[DFT (LDA)] IrSiTi (P6̄m2): mean atomic volume = 13.8 Å^3/atom